{"compound": "CaCuC2", "space_group": "Amm2", "method": "PBEsol", "unit cell volume [Å³]": 101.6, "number of formula units Z": 2, "volume per atom [Å³]": 12.71}
{"compound": "NbSe2I2", "space_group": "C2/m", "method": "r2SCAN+rVV10", "cell volume [Å³]": 605.4, "number of atoms in the cell": 20, "volume per atom [Å³]": 30.27}
{"compound": "ZnSnSbP", "space_group": "Cc", "method": "r2SCAN+rVV10", "volume of the unit cell [Å³]": 421.3, "number of atoms in the cell": 16}
{"compound": "TlAgSe", "space_group": "P4/nmm", "method": "MS2", "volume of the conventional unit cell (6 atoms) [Å³]": 148.3, "volume per atom [Å³]": 24.71}